DFT results

NiHf6As2 (space group P-62m) by r²SCAN => unit-cell volume 168.4 Å³, number of formula units Z 1, volume per atom 18.71 Å³
Zn2Nb5Si (space group I4/mcm) by r²SCAN => unit cell volume (32 atoms) 523.5 Å³, volume per atom 16.36 Å³
TiSrN2 (space group R-3m) by MS2 => cell volume (hexagonal axes, Z = 3) 153.4 Å³
AgO4I (space group I-42m) by PBE+D3(BJ) => cell volume 193.0 Å³, number of formula units Z 2
CuVO2 (space group R-3m) by r²SCAN => cell volume V (hexagonal axes, Z = 3) 130.3 Å³
GeO (space group Pmn21) by optB88-vdW => cell volume 67.18 Å³, number of atoms in the cell 4, volume per atom 16.80 Å³
rocksalt BaSe (space group Fm-3m) by SevenNet-l3i5 (machine-learned potential) => conventional cell volume 299.0 Å³, number of atoms in the cell 8, volume per atom 37.38 Å³
Ti6NbPd5 (space group Immm) by r²SCAN => cell volume V (24 atoms) 379.9 Å³, volume per atom 15.83 Å³
Sr2HfTiO6 (space group P4/mmm) by MACE-MPA-0+D3(BJ) (machine-learned potential) => volume of the conventional unit cell 129.8 Å³, number of formula units Z 1, volume per atom 12.98 Å³
MnSr6O8 (space group Fm-3m) by r²SCAN => volume of the unit cell (Z = 4) 996.6 Å³
Rh2YCa (space group Cmmm) by r2SCAN+D3(BJ)-ATM => cell volume V (Z = 2) 156.7 Å³, volume per atom 19.59 Å³
ZnRh2Ge (space group P4/mmm) by PBEsol => unit cell volume (4 atoms) 53.72 Å³